At the r2SCAN level, InGaAs2 (110) covered by Re shows an interfacial energy of 1.30 J/m^2.
According to r²SCAN+rVV10, K4NaCuO2S [P4/mmm] has a K 3p PDOS per atom integrated over occupied states of 5.9, an occupied K 3p band center relative to the valence band maximum of -13.80 eV, a Cu 3d PDOS per atom integrated over occupied states of 9.5, an occupied Cu 3d band center relative to the valence band maximum of -1.83 eV, an O 2p PDOS per atom integrated over occupied states of 5.3 and an occupied O 2p band center relative to the valence band maximum of -2.26 eV.